Computed values

| Compound | Symmetry | Functional | Remark | Result |
|---|---|---|---|---|
| chromium tetraboride (CrB4) | Immm, No. 71 | PET-OMAD-S (machine-learned potential) | - | unit cell volume 72.88 Å³; number of formula units Z 2; volume per atom 7.287 Å³ |
| HgCd4Se5 | Imm2, No. 44 | PET-OMat-S+D3(BJ) (machine-learned potential) | - | unit cell volume 577.3 Å³; number of formula units Z 2 |
| FeTi2BiO6 | I4mm | DFT (PBEsol) | doubtful | unit cell volume 273.7 Å³; number of formula units Z 2 |
| ZnKP | P6_3/mmc, No. 194 | HSE06 hybrid DFT | - | unit cell volume (6 atoms) 148.4 Å³ |